Computed values

Q: What does HSE06 give for Cs3NaOs2O8 [P-3m1]?
A: The calculated direct gap E$_{g}$^dir is 2.52 eV.